Computed values

Q: What does PET-OMat-S (machine-learned potential) give for orthorhombic La2Al4Sn3Si (lanthanum aluminum tin silicide) (No. 38) (remark: doubtful: it relaxed to a cell whose proportions differ from the given one's by over 8%)?
A: The formation energy from the elements is -0.27 eV atom⁻¹.

Q: What does optB88-vdW give for orthorhombic Ca2Cu3 intermetallic (No. 71) (remark: doubtful: it includes the strain energy of another functional's geometry)?
A: The formation energy from the elements is -0.21 eV atom⁻¹.

Q: What does r2SCAN+rVV10 give for Ba2Cu (I4/mmm)?
A: The formation energy from the elements is 0.04 eV atom⁻¹.

Q: What does HSE06+D3 give for cadmium telluride (CdTe)?
A: The formation energy from the elements is -0.47 eV atom⁻¹.
When CdTe (F-43m) is measured, the formation enthalpy is -100 kJ/mol (β).

Q: What does HSE06 give for trigonal LiMnGaF6 (lithium manganese gallium fluoride) (No. 150)?
A: The formation energy from the elements is -2.92 eV atom⁻¹.

Q: What does revPBE give for tetragonal Ba4Ga4SnSe12 (barium gallium tin selenide) (No. 114)?
A: The formation energy from the elements is -1.16 eV atom⁻¹.

Task: estimate the r2SCAN+rVV10 result for Ba3Pt2Bi4 (C2/m).
Answer: formation energy from the elements -0.84 eV atom⁻¹

Task: estimate the r²SCAN result for NaYO2 (R-3m).
Answer: formation energy from the elements -3.04 eV atom⁻¹

Task: estimate the LDA result for LiLuF4 (I41/a).
Answer: formation energy from the elements -3.96 eV atom⁻¹

Task: estimate the r²SCAN result for Ti2Co3Ni (R-3m).
Answer: formation energy from the elements -0.26 eV atom⁻¹

Task: estimate the r²SCAN result for orthorhombic BaLaGa3O7 (barium lanthanum gallium oxide) (No. 35).
Answer: formation energy from the elements -2.67 eV atom⁻¹

Q: What does r²SCAN give for hexagonal Ca3Au2AgAl3 intermetallic (No. 189)?
A: The formation energy from the elements is -0.57 eV atom⁻¹.

Task: estimate the r²SCAN result for tetragonal BaAu3Si (barium gold silicide) (No. 129).
Answer: formation energy from the elements -0.61 eV atom⁻¹

Q: What does r²SCAN give for monoclinic Sr2Ni2Ge2N (No. 12)?
A: The formation energy from the elements is -0.57 eV atom⁻¹.

Task: estimate the r²SCAN result for cubic Au2ZnGe (gold zinc germanide) (No. 225).
Answer: formation energy from the elements 0.12 eV atom⁻¹

Task: estimate the PET-OMat-S (machine-learned potential) result for tetragonal Hf2CN (No. 141).
Answer: formation energy from the elements -1.48 eV atom⁻¹

Task: estimate the r²SCAN result for orthorhombic CeNi4Si (cerium nickel silicide) (No. 65).
Answer: formation energy from the elements -0.56 eV atom⁻¹

Task: estimate the r²SCAN result for tetragonal AgSb3 (silver antimonide) (No. 123).
Answer: formation energy from the elements 0.31 eV atom⁻¹

Task: estimate the PBEsol result for tetragonal TiPdNiAu intermetallic (No. 119).
Answer: formation energy from the elements -0.50 eV atom⁻¹

Q: What does r²SCAN give for tetragonal Hf2MnPt9 intermetallic (No. 123)?
A: The formation energy from the elements is -0.95 eV atom⁻¹.

Q: What does r²SCAN give for orthorhombic Hf3Ti intermetallic (No. 25)?
A: The formation energy from the elements is 0.04 eV atom⁻¹.

Task: estimate the r2SCAN+D3(BJ) result for triclinic C6H6Al2F2O4 (No. 2).
Answer: formation energy from the elements -1.06 eV atom⁻¹

Task: estimate the PET-OMAD-S (machine-learned potential) result for tetragonal V2MoPd intermetallic (No. 123).
Answer: formation energy from the elements -0.15 eV atom⁻¹

Q: What does r²SCAN give for monoclinic Ag3PtCl2F6 (No. 12)?
A: The formation energy from the elements is -1.24 eV atom⁻¹.

Q: What does r²SCAN give for orthorhombic Sc2TiO5 (scandium titanium oxide) (No. 36)?
A: The formation energy from the elements is -3.68 eV atom⁻¹.

Task: estimate the r²SCAN result for tetragonal silver aluminum telluride (AgAlTe2) (No. 122).
Answer: formation energy from the elements -0.44 eV atom⁻¹

Q: What does LDA give for monoclinic Li4YSc3Te8 (lithium yttrium scandium telluride) (No. 12) (remark: doubtful: it includes the strain energy of another functional's geometry)?
A: The formation energy from the elements is -1.21 eV atom⁻¹.

Task: estimate the r²SCAN result for Sr2IrPt3Ge4 (P-4m2).
Answer: formation energy from the elements -0.81 eV atom⁻¹

Task: estimate the r²SCAN result for rhombohedral diniobium carbide (Nb2C) (No. 166).
Answer: formation energy from the elements -0.47 eV atom⁻¹
Experiment gives Nb2C (cph metal sublattice) a formation enthalpy of -195 kJ/mol (298 K).

Q: What does r²SCAN give for rhombohedral Sc4NiRu2In intermetallic (No. 166)?
A: The formation energy from the elements is -0.54 eV atom⁻¹.

Q: What does r²SCAN give for CaMg6Ga (Amm2)?
A: The formation energy from the elements is -0.03 eV atom⁻¹.

Task: estimate the HSE06 result for monoclinic MgRuO4 (magnesium ruthenium oxide) (No. 13).
Answer: formation energy from the elements -1.26 eV atom⁻¹